Simulation summary

RbLiCdTe2 [I-4m2] / M11-L / m<sub>e</sub>*: 0.27 m0
ordered Na<sub>0.5</sub>Li<sub>0.5</sub>CuS [#44] / PET-OMat-S+D3(BJ) (machine-learned potential) / formation energy from the elements: -0.74 eV/atom
MnNbO<sub>6</sub>Zn<sub>2</sub> [#1] / TM / net magnetic moment μ: 0.40 μ_B/atom
Mg2NaAlSe4 [I-42m] / PBEsol / softest optical mode frequency at q = 0 (negative if unstable): 62.58 cm⁻¹ / average high-frequency dielectric constant: 4.758 / static refractive index n(0) averaged over directions: 2.181 / refractive index difference n<sub>e</sub> − n<sub>o</sub>: 0.022
O<sub>3</sub>PbZn [#148], face: (0 1 2) / r²SCAN+rVV10 / surface energy of the most stable (012) termination: 0.76 J/m²
B2 ErMg(100)/orthorhombic GeS(100) interface, coincidence cell 2 / r²SCAN+rVV10 (remark: this method failed a lab check: work of separation) / interfacial work of separation: 2.63 J/m²
Pd3Ag [Pm-3m], -1.5% biaxial strain in the (001) plane / PBEsol / softest optical mode frequency at q = 0 (negative if unstable): 143.7 cm⁻¹
AmCl<sub>6</sub>NaRb<sub>2</sub> [#12] / r²SCAN+rVV10 / electron DOS effective mass: 10 m0 / conduction-band effective DOS at 300 K: 8.5e+20 cm⁻³ / energy difference from the first conduction band to the next with the same spin: 2.53 eV / hole effective mass m<sub>p</sub>*: 14 m0 / effective hole mass for density of states calculations: 8.7 m0 / valence-band effective DOS at 300 K: 6.5e+20 cm⁻³
In2MnZnF6 [Fm-3m], -3% uniaxial strain along [110] / N12 / maximum local spin moment: 4.513 Bohr magnetons
chalcopyrite silver indium telluride / the RPA on a second structure type (on r²SCAN's orbitals) / RPA relative energy of the α-NaFeO<sub>2</sub>-type phase: 109 meV/atom / abs(E<sub>RPA</sub> − E<sub>RPA</sub>(α-NaFeO<sub>2</sub>-type)): 109 meV/atom
MgO<sub>3</sub>Ta [#165] / r2SCAN / formation energy from the elements: -2.94 eV/atom
lithium diselenide [#194] / HSE06 / formation energy from the elements: -0.98 eV/atom
Br<sub>2</sub>IPbRb [#127] / r²SCAN+rVV10 / formation energy from the elements: -1.31 eV/atom
W2SO5 [P4mm], +0.5% biaxial strain in the (110) plane / PBE0 / theoretical VBM–CBM gap: 2.34 eV
hafnia [#29], fluorine dopant on an oxygen site / HSE06 / trap level E<sub>t</sub> − E<sub>v</sub> (+/−): 5.52 eV / trap depth E<sub>c</sub> − E<sub>t</sub> (+/−): 0.57 eV
Ge<sub>4</sub>MoNb [#12] / r2SCAN / theoretical VBM–CBM gap: 0.00 eV